Computed values

crystal & space group & functional & remark & result \\
\hline
BaPbSSe & R3m & DFT-LDA & - & cell volume V (hexagonal axes, 12 atoms) 352.9 Å³; volume per atom 29.40 Å³ \\
PbSnS2 & Pmm2 & PW91 & - & volume of the unit cell 105.9 Å³; number of atoms in the cell 4 \\
Co$_{2}$PtNi$_{2}$ & C2/m & HSE & - & volume of the unit cell (Z = 2) 127.2 Å³ \\
NaLa$_{2}$TlSe$_{4}$ & P2/m & r²SCAN & - & conventional cell volume (Z = 1) 246.7 Å³; volume per atom 30.84 Å³ \\
Pt$_{4}$NiCd & P4/mmm & MACE-MPA-0 (machine-learned potential) & - & unit cell volume 92.92 Å³; number of formula units Z 1; volume per atom 15.49 Å³ \\
In$_{2}$GaAlAs$_{4}$ & Cm & GGA-PBEsol & - & conventional cell volume 404.8 Å³; number of formula units Z 2 \\
WC-type TaC & - & GGA-PBE & - & unit-cell volume 23.22 Å³; number of atoms in the cell 2 \\
InAl$_{3}$As$_{4}$ & I$\bar{4}$2m & HSE & doubtful: two programs disagree under PBEsol & volume of the conventional unit cell 386.5 Å³; number of formula units Z 2; volume per atom 24.16 Å³ \\
Sr2GeN2 & Cmce & r²SCAN+rVV10 & - & volume of the conventional unit cell 743.2 Å³; number of formula units Z 8; volume per atom 18.58 Å³ \\
Cd2SnO4 & Fd-3m & GGA-PBE & - & cell volume (Z = 8) 806.5 Å³; volume per atom 14.40 Å³ \\
LaRh2B2N & I4/mmm & r²SCAN+D3(BJ)-ATM & - & unit cell volume (12 atoms) 150.0 Å³ \\
AcCeNa$_{2}$Te$_{4}$ & P2/m & r²SCAN+rVV10 & - & unit cell volume (Z = 1) 279.4 Å³ \\
FeRu4CoAl6 & Amm2 & r²SCAN & not the ground state & unit cell volume 309.5 Å³; number of atoms in the cell 24 \\
SnTe$_{2}$ & P$\bar{3}$m1 & vdW-DF-cx & - & cell volume 94.53 Å³; number of formula units Z 1 \\
InLiH2F2 & R3m & PET-OMAD-S (machine-learned potential) & - & cell volume V (hexagonal axes) 199.3 Å³; number of atoms in the cell 18; volume per atom 11.07 Å³ \\
Ta$_{2}$MoOs & Fm$\bar{3}$m & GGA-PBEsol & - & unit-cell volume (Z = 4) 255.4 Å³ \\